DFT results

[r2SCAN] La2Ti2O7 (lanthanum titanium oxide) (Cmc2_1): calculated least direct gap slope with log volume = 3.41 eV, hydrostatic bulk modulus = 132 GPa
[r2SCAN] CuCdVO4 (copper cadmium vanadium oxide) (Cmcm): calculated least direct gap slope with log volume = 1.08 eV, hydrostatic bulk modulus = 109 GPa
[r²SCAN+rVV10] LaBiSe3 (lanthanum bismuth selenide) (P2_1/m): calculated least direct gap slope with log volume = -1.18 eV, hydrostatic bulk modulus = 54.1 GPa